## hexagonal Li-Zn-Al compound Li<sub>2</sub>Zn<sub>3</sub>Al in P6<sub>3</sub>/mmc
DFT-r2SCAN results
planar-surface α<sub>s</sub>: 31 %
localised surface plasmon Q factor (−ε<sub>1</sub>/ε<sub>2</sub>) for 300 nm light: 1.54
optical reflectance for 300 nm light: 70 %
T<sub>vis</sub> (daylight, 10 nm thick film): 13 %
difference in reflectivity between polarization directions at a wavelength of 300 nm: 5 points

## CeCrO2N in Pnma
DFT-r2SCAN results
largest altermagnetic band splitting: 0.16 eV
avg. altermagnetic splitting ΔE<sub>avg</sub>: 0.027 eV
energy gain of the most stable altermagnetic configuration over the lowest non-altermagnetic one: 6.0 meV per magnetic atom

## Li8TeS3 in Pm-3m
PET-OMAD-S (machine-learned potential) results
G<sub>VRH</sub>: 25.94 GPa
VRH Young's modulus: 62.49 GPa
highest phonon frequency at q = 0 for the cell used in the calculation: 504.8 cm^-1
enthalpy of mixing ΔH<sub>mix</sub> from the Fm-3m end members Li<sub>2</sub>S and Li<sub>2</sub>Te: 35.38 meV/atom
ν (Hill average): 0.204
polycrystalline longitudinal sound velocity: 5.502 km s⁻¹

## Zr2CBi2 in R-3m
r²SCAN+rVV10 results
spectral bandwidth of optical hyperbolicity: 0.28 eV
CIELAB chroma C*<sub>ab</sub>: 4
CIE L*: 79
a*: -4
color coordinate b*: 2
minimum plasma energy over polarizations: 0.79 eV

## rhombohedral Fe<sub>2</sub>Co<sub>4</sub>PbSi (iron cobalt lead silicide) in R-3m, -0.5% biaxial strain parallel to (0001)
RPBE results
calculated E<sub>g</sub>: 0.0 eV

## tetragonal Mn-Rh-Sn compound MnRhSn in P4/nmm
DFT-r2SCAN results
magnetization M: 1.4 μB per atom

## RbBiS2 in R-3m
DFT-PBEsol results
cell volume per atom: 28 Å^3/atom

## tetragonal Cs<sub>2</sub>RbCaCl<sub>5</sub> (cesium rubidium calcium chloride) in P4/mmm
r²SCAN+rVV10 results
crystallographic density D<sub>x</sub>: 2.90 g/cc
energy relative to competing phases: 36 meV/atom
cohesive energy: 3.73 eV/atom